Calculated properties

Q: What does r²SCAN give for Ac2AsH2I (P-3m1)?
A: The electrons per atom (filled shells, Ac 6d) is 1.9, the electrons per atom (filled shells, Ac 5f) is 0.4, the band centre from the valence band top (filled shells, Ac 5f) is -1.72 eV, the electrons per atom (filled shells, As 4s) is 1.4, the band centre from the valence band top (filled shells, As 4s) is -8.80 eV and the electrons per atom (filled shells, As 4p) is 3.8.

Task: estimate the r²SCAN result for Cu3Mg2O6Sb (R-3c).
Answer: electrons per atom (filled shells, O 2p) 5.2 and band centre from the valence band top (filled shells, O 2p) -4.72 eV

Q: What does r2SCAN+rVV10 give for C2H10N2OS3W (P21/c)?
A: The electrons per atom (filled shells, C 2p) is 2.9, the band centre from the valence band top (filled shells, C 2p) is -6.04 eV, the electrons per atom (filled shells, O 2p) is 4.8, the band centre from the valence band top (filled shells, O 2p) is -3.33 eV, the electrons per atom (filled shells, S 3p) is 4.7 and the band centre from the valence band top (filled shells, S 3p) is -1.45 eV.

Q: What does r2SCAN+U+rVV10 give for the potassium manganese tin chloride KMnSnCl5 (C2/c)?
A: The electrons per atom (filled shells, K 3p) is 6.0, the band centre from the valence band top (filled shells, K 3p) is -12.87 eV, the electrons per atom (filled shells, Mn 3d) is 5.2, the band centre from the valence band top (filled shells, Mn 3d) is -3.52 eV, the electrons per atom (filled shells, Sn 5s) is 1.9 and the band centre from the valence band top (filled shells, Sn 5s) is -4.65 eV.

Q: What does r2SCAN+rVV10 give for Ag2BrCsI2 (P21/m)?
A: The electrons per atom (filled shells, Br 4p) is 5.7 and the band centre from the valence band top (filled shells, Br 4p) is -1.88 eV.

Task: estimate the r²SCAN result for C2NZr3 (I4/mmm).
Answer: electrons per atom (filled shells, Zr 4d) 2.6, band centre from the Fermi level (filled shells, Zr 4d) -3.79 eV, electrons per atom (filled shells, C 2p) 3.3, band centre from the Fermi level (filled shells, C 2p) -3.13 eV, electrons per atom (filled shells, N 2p) 4.2 and band centre from the Fermi level (filled shells, N 2p) -4.72 eV

Task: estimate the r²SCAN result for the Nb-W-Pd compound Nb14WPd (Cmmm).
Answer: electrons per atom (filled shells, Nb 4d) 4.2, band centre from the Fermi level (filled shells, Nb 4d) -1.76 eV, electrons per atom (filled shells, W 5d) 5.0, band centre from the Fermi level (filled shells, W 5d) -1.95 eV, electrons per atom (filled shells, Pd 4d) 9.1 and band centre from the Fermi level (filled shells, Pd 4d) -4.01 eV

Q: What does r²SCAN give for CaO13P3Sb3 (P21/m)?
A: The electrons per atom (filled shells, Sb 5s) is 1.7, the band centre from the valence band top (filled shells, Sb 5s) is -6.62 eV, the electrons per atom (filled shells, Sb 5p) is 1.4, the band centre from the valence band top (filled shells, Sb 5p) is -5.81 eV, the electrons per atom (filled shells, P 3p) is 1.1 and the band centre from the valence band top (filled shells, P 3p) is -6.63 eV.

Task: estimate the r²SCAN result for K2Nd(NO3)5·2H2O (Fdd2).
Answer: electrons per atom (filled shells, K 3p) 6.0, band centre from the valence band top (filled shells, K 3p) -10.99 eV, electrons per atom (filled shells, Nd 5d) 1.1, band centre from the valence band top (filled shells, Nd 5d) -3.49 eV, electrons per atom (filled shells, N 2p) 1.8 and band centre from the valence band top (filled shells, N 2p) -7.53 eV

Q: What does r²SCAN give for AsBaCo2P (I4mm)?
A: The electrons per atom (filled shells, As 4p) is 4.1, the band centre from the Fermi level (filled shells, As 4p) is -3.95 eV, the electrons per atom (filled shells, P 3p) is 4.0 and the band centre from the Fermi level (filled shells, P 3p) is -4.26 eV.

Q: What does r2SCAN+rVV10 give for C4H4N6O2 (P21/c)?
A: The electrons per atom (filled shells, C 2p) is 2.0, the band centre from the valence band top (filled shells, C 2p) is -6.46 eV, the electrons per atom (filled shells, H 1s) is 0.5, the band centre from the valence band top (filled shells, H 1s) is -7.96 eV, the electrons per atom (filled shells, O 2p) is 4.7 and the band centre from the valence band top (filled shells, O 2p) is -3.26 eV.

Q: What does r²SCAN give for the titanium indium boride Ti2InB2 (Cmmm)?
A: The electrons per atom (filled shells, Ti 3d) is 2.9, the band centre from the Fermi level (filled shells, Ti 3d) is -2.45 eV, the electrons per atom (filled shells, In 5s) is 1.0, the band centre from the Fermi level (filled shells, In 5s) is -6.98 eV, the electrons per atom (filled shells, In 5p) is 2.3 and the band centre from the Fermi level (filled shells, In 5p) is -3.75 eV.

Task: estimate the r²SCAN result for the Sc-Ru-Pt-Al compound ScRuPtAl (F-43m).
Answer: electrons per atom (filled shells, Al 3p) 2.2 and band centre from the Fermi level (filled shells, Al 3p) -3.92 eV

Q: What does r²SCAN give for Sc2Fe2Ga2C (C2/m)?
A: The electrons per atom (filled shells, Ga 4p) is 2.6, the band centre from the Fermi level (filled shells, Ga 4p) is -2.72 eV, the electrons per atom (filled shells, C 2p) is 3.5 and the band centre from the Fermi level (filled shells, C 2p) is -3.59 eV.

Q: What does r²SCAN give for the lanthanum manganese carbide LaMnC2 (Cc)?
A: The electrons per atom (filled shells, C 2p) is 3.2 and the band centre from the Fermi level (filled shells, C 2p) is -4.68 eV.

Q: What does r²SCAN give for orthorhombic CuO2Sr?
A: The electrons per atom (filled shells, Cu 3d) is 9.2, the band centre from the valence band top (filled shells, Cu 3d) is -2.85 eV, the electrons per atom (filled shells, O 2p) is 5.2 and the band centre from the valence band top (filled shells, O 2p) is -3.17 eV.

Q: What does r²SCAN give for orthorhombic perovskite GaHoO3?
A: The electrons per atom (filled shells, Ho 5d) is 1.2, the band centre from the valence band top (filled shells, Ho 5d) is -2.38 eV, the electrons per atom (filled shells, Ga 4s) is 0.5, the band centre from the valence band top (filled shells, Ga 4s) is -5.53 eV, the electrons per atom (filled shells, Ga 4p) is 0.7 and the band centre from the valence band top (filled shells, Ga 4p) is -3.31 eV.

Task: estimate the r²SCAN result for BHKO9P2Sc (P-1).
Answer: electrons per atom (filled shells, K 3p) 6.0, band centre from the valence band top (filled shells, K 3p) -10.90 eV, electrons per atom (filled shells, Sc 3d) 1.1, band centre from the valence band top (filled shells, Sc 3d) -3.22 eV, electrons per atom (filled shells, H 1s) 0.3 and band centre from the valence band top (filled shells, H 1s) -6.43 eV

Q: What does r²SCAN give for BP2Ru2Sr2 (C2/m)?
A: The electrons per atom (filled shells, Ru 4d) is 7.5, the band centre from the Fermi level (filled shells, Ru 4d) is -3.21 eV, the electrons per atom (filled shells, B 2p) is 2.4, the band centre from the Fermi level (filled shells, B 2p) is -2.92 eV, the electrons per atom (filled shells, P 3p) is 3.9 and the band centre from the Fermi level (filled shells, P 3p) is -3.93 eV.

Q: What does r²SCAN give for CoSn-type PbRh?
A: The electrons per atom (filled shells, Rh 4d) is 8.4, the band centre from the Fermi level (filled shells, Rh 4d) is -2.36 eV, the electrons per atom (filled shells, Pb 6s) is 1.6, the band centre from the Fermi level (filled shells, Pb 6s) is -9.19 eV, the electrons per atom (filled shells, Pb 6p) is 2.3 and the band centre from the Fermi level (filled shells, Pb 6p) is -3.38 eV.

Q: What does r2SCAN+rVV10 give for the thallium lanthanum yttrium telluride Tl3LaY2Te6 (C2/m)?
A: The electrons per atom (filled shells, Tl 6s) is 1.9, the band centre from the valence band top (filled shells, Tl 6s) is -5.26 eV, the electrons per atom (filled shells, Tl 6p) is 1.0, the electrons per atom (filled shells, La 5d) is 1.9, the electrons per atom (filled shells, La 4f) is 0.2 and the band centre from the valence band top (filled shells, La 4f) is -1.81 eV.

Task: estimate the r²SCAN result for MgO5SiSn (C2/c).
Answer: electrons per atom (filled shells, O 2p) 5.2 and band centre from the valence band top (filled shells, O 2p) -2.65 eV

Q: What does r²SCAN give for the calcium silver zinc germanide Ca2AgZn3Ge4 (P-4m2)?
A: The electrons per atom (filled shells, Ag 4d) is 9.8, the band centre from the Fermi level (filled shells, Ag 4d) is -5.24 eV, the electrons per atom (filled shells, Zn 3d) is 9.9, the band centre from the Fermi level (filled shells, Zn 3d) is -7.72 eV, the electrons per atom (filled shells, Ge 4s) is 1.7 and the band centre from the Fermi level (filled shells, Ge 4s) is -8.52 eV.

Task: estimate the r2SCAN+rVV10 result for C16H36I8N4O4Pb3 (P-1).
Answer: electrons per atom (filled shells, Pb 6p) 1.5, band centre from the valence band top (filled shells, Pb 6p) -3.12 eV, electrons per atom (filled shells, C 2p) 2.8, band centre from the valence band top (filled shells, C 2p) -5.97 eV, electrons per atom (filled shells, O 2p) 4.4 and band centre from the valence band top (filled shells, O 2p) -4.15 eV

Q: What does r²SCAN give for the Y-Sc-Rh compound Y3Sc7Rh4 (C2/m)?
A: The electrons per atom (filled shells, Y 4d) is 2.0, the band centre from the Fermi level (filled shells, Y 4d) is -1.80 eV, the electrons per atom (filled shells, Sc 3d) is 1.8, the band centre from the Fermi level (filled shells, Sc 3d) is -1.64 eV, the electrons per atom (filled shells, Rh 4d) is 8.5 and the band centre from the Fermi level (filled shells, Rh 4d) is -2.77 eV.

Q: What does r²SCAN give for Hf5SnSb2 (I4/mcm)?
A: The electrons per atom (filled shells, Hf 5d) is 3.2, the band centre from the Fermi level (filled shells, Hf 5d) is -2.14 eV, the electrons per atom (filled shells, Sn 5s) is 1.2, the band centre from the Fermi level (filled shells, Sn 5s) is -8.74 eV, the electrons per atom (filled shells, Sn 5p) is 3.0 and the band centre from the Fermi level (filled shells, Sn 5p) is -3.82 eV.

Task: estimate the r2SCAN+rVV10 result for Cs6Au2Br3Cl (C2/m).
Answer: electrons per atom (filled shells, Cl 3p) 5.8 and band centre from the valence band top (filled shells, Cl 3p) -1.69 eV

Q: What does r2SCAN+rVV10 give for BNO10Pb6 (Pmmn)?
A: The electrons per atom (filled shells, N 2p) is 1.8, the band centre from the valence band top (filled shells, N 2p) is -8.83 eV, the electrons per atom (filled shells, O 2p) is 4.8 and the band centre from the valence band top (filled shells, O 2p) is -2.95 eV.

Q: What does r²SCAN give for Ba4LaNb3O15Ti (P3m1)?
A: The electrons per atom (filled shells, Ti 3d) is 2.0, the band centre from the valence band top (filled shells, Ti 3d) is -2.93 eV, the electrons per atom (filled shells, Nb 4d) is 2.6, the band centre from the valence band top (filled shells, Nb 4d) is -3.28 eV, the electrons per atom (filled shells, O 2p) is 5.0 and the band centre from the valence band top (filled shells, O 2p) is -1.90 eV.

Task: estimate the r²SCAN result for the Ru-Ir-Ga-Al compound RuIrGaAl (F-43m).
Answer: electrons per atom (filled shells, Ga 4p) 2.1, band centre from the Fermi level (filled shells, Ga 4p) -4.43 eV, electrons per atom (filled shells, Al 3p) 2.0 and band centre from the Fermi level (filled shells, Al 3p) -4.37 eV

Task: estimate the r2SCAN+rVV10 result for AsAuSe (Pca21).
Answer: electrons per atom (filled shells, Au 5d) 9.4, band centre from the valence band top (filled shells, Au 5d) -4.74 eV, electrons per atom (filled shells, As 4s) 1.8, band centre from the valence band top (filled shells, As 4s) -10.64 eV, electrons per atom (filled shells, As 4p) 3.3 and band centre from the valence band top (filled shells, As 4p) -3.45 eV

Q: What does r²SCAN give for the Mg-Au-Zn-Ga compound MgAuZnGa (R3m)?
A: The electrons per atom (filled shells, Au 5d) is 9.7, the band centre from the Fermi level (filled shells, Au 5d) is -5.53 eV, the electrons per atom (filled shells, Zn 3d) is 10, the band centre from the Fermi level (filled shells, Zn 3d) is -7.59 eV, the electrons per atom (filled shells, Ga 4s) is 1.5 and the band centre from the Fermi level (filled shells, Ga 4s) is -6.85 eV.